Computed values

r2SCAN run on CCo2MgMn in P4/mmm finished: magnetic moment = 0.00 μB/atom